DFT results

Crystal; Space group; System; Method; Remark; Result
Rh₂Zn; Cm; -; DFT-r2SCAN; -; "energy width ΔE of the hyperbolic window 0.00 eV; ⟨ε2^inter⟩ (800–2500 nm) 69"
CaCuAs; P6₃/mmc; La-on-Ca substitution; r²SCAN with HSE06 band edges; -; "number of unpaired electrons in the +1 charge state 0.00; number of unpaired electrons in the 0 charge state 1"
BaZn₄Ge₃; P4/mmm; -; DFT-r2SCAN; -; "plasma frequency 3.27 eV; RMS Fermi velocity 5.99 ×10⁵ m/s; ρ0λ product 30.6 ×10⁻¹⁶ Ω m²; ħω_p,min 3.10 eV; highest plasma frequency ωp in any direction 3.36 eV; best-axis ρλ 30.4 ×10⁻¹⁶ Ω m²"
Ag(HF)(NO₃); P2₁2₁2₁; -; DFT-r2SCAN; -; net magnetization 0.00 μ_B/atom
TiPt₇; I4/mmm; -; DFT-r2SCAN; -; "bare intraband plasma frequency ħω_p 4.18 eV; lowest principal unscreened plasma frequency 2.86 eV; localised surface plasmon Q factor (−ε1/ε2) for 633 nm light 0.46; absorptance averaged over the solar spectrum in the opaque limit 29 %; daylight transmission at 10 nm thickness 14 %; energy width ΔE of the hyperbolic window 0.00 eV"
Pd₁₃Te₃; Fd-3m; -; DFT-r2SCAN; -; "vib. free energy (50 K) 20 meV/atom; vib. free energy (100 K) 13 meV/atom; vib. free energy (200 K) -14 meV/atom; vib. free energy (298 K) -53 meV/atom; vib. free energy (600 K) -217 meV/atom; vib. free energy (1000 K) -494 meV/atom"
TiIr₂Ga₂; Pmmn; -; DFT-r2SCAN; -; ⟨ε2^inter⟩ (800–2500 nm) 27
Co₃Ni₂; P4/mmm; -; DFT-r2SCAN; -; DOS at the Fermi level 0.68 per eV per atom
MnPo2O6; P21/c; -; r²SCAN+U; -; "mh at 10° to the (100) plane normal 1.6 mₑ; hole mass along the b-axis 2.8 mₑ; mh* (10° from c) 6.9 mₑ"
BaCaNi₃Ge₂; Pmma; -; DFT-r2SCAN; -; "shortest Ni–Ge distance 2.30 Å; shortest Ca–Ni distance 2.75 Å; shortest Ba–Ge distance 3.29 Å"
Ca₃MoO₆; R-3; electrons as charge carriers; r²SCAN + SOC; -; "(S²σ/τ)_max at room temperature 12 ×10¹⁰ W/(m K² s); (S²σ/τ)_max at T = 600 K 14 ×10¹⁰ W/(m K² s); (S²σ/τ)_max at T = 900 K 14 ×10¹⁰ W/(m K² s)"
L12 NbRh₃; -; T = 600 K; DFT-r2SCAN; -; "median mean free path of heat carriers 15 nm; median speed of heat-carrying phonons 2.3 km s⁻¹; median heat-carrier lifetime 7.2 ps"
Sr₆CaHf(BO₃)₆; R-3; -; DFT-r2SCAN; -; bulk modulus B 69 GPa
Zr5TiIr6; C2/m; -; DFT-r2SCAN; -; "avg. Bader charge (Zr) 1.74 e; avg. Bader charge (Ti) 1.58 e; avg. Bader charge (Ir) -1.71 e"
alpha-MoSi₂; I4/mmm; dilute solid solution of zirconium; DFT-r2SCAN; "it replaces Mo; with a chemical potential of -1.41 eV for the replaced atom"; dissolution energy from the elemental solute 0.02 eV
Y₂O₂BrI; P4mm; 2D sheet, layer number N = 1; MACE-MPA-0+D3(BJ) (machine-learned potential); -; cleavage energy Ecl 0.31 J/m^2
MnBr₂·2H₂O; C2/m; -; DFT-HSE06; -; calculated energy band gap 4.83 eV
CrAs; P63/mmc; (20-21) surface; DFT-r2SCAN; -; surface energy σ 1.46 J/m^2
CaZnSbF; P4/nmm; electrons as charge carriers; HSE06 + SOC; -; "(S²σ/τ)_max at room temperature 4.9 ×10¹⁰ W/(m K² s); (S²σ/τ)_max at T = 600 K 12 ×10¹⁰ W/(m K² s); (S²σ/τ)_max at T = 900 K 33 ×10¹⁰ W/(m K² s)"
(Al₀.₇₁B₀.₂₉)₂O₃ glass; -; -; r²SCAN+rVV10; "a learned potential made the glass; this method failed its lab check; its conductivities tend to be low"; "Allen-Feldman thermal conductivity at 100 K 0.485 W/(m·K); Allen-Feldman thermal conductivity at 150 K 0.755 W/(m·K); Allen-Feldman thermal conductivity at 200 K 0.963 W/(m·K); Allen-Feldman thermal conductivity at 250 K 1.12 W/(m·K); Allen-Feldman thermal conductivity at 400 K 1.38 W/(m·K); Allen-Feldman thermal conductivity at 500 K 1.47 W/(m·K)"
Hf0.741Zr0.259Se2; P-3m1; random alloy; r²SCAN+rVV10; -; formation energy from the elements -1.55 eV per atom
CaSnSe2F; P4/nmm; -; r²SCAN+rVV10; -; "avg. Bader charge (Ca) 1.61 e; avg. Bader charge (Sn) 1.09 e; avg. Bader charge (Se) -0.92 e; avg. Bader charge (F) -0.85 e"
La₂Rh₃GaSi₄; P-4m2; neutral Si monovacancy (site 1 of 3), relative to the pure elements, supercell of 30 atoms; MACE-MPA-0 (machine-learned potential); -; ΔEf 2.02 eV
Ru4RhPt4; I4/mmm; -; DFT-r2SCAN; -; "Ru-site Vzz -1.68 ×10²¹ V/m²; EFG asymmetry (Ru) 0.51; magnitude of e²qQ/h at the Ru site 18.7 MHz; max. NQR freq. (Ru) 5.37 MHz; EFG asymmetry (Rh) 0.00"